DFT results

At the r2SCAN level, TiNiP (space group Pnma) shows a r2SCAN resistivity of a square wire of width 8 nm at 300 K of 76.8 μΩ·cm.

At the r2SCAN level, ScBeB4 (space group Cmmm) shows a r2SCAN resistivity of a square wire of width 8 nm at 300 K of 14.7 μΩ·cm.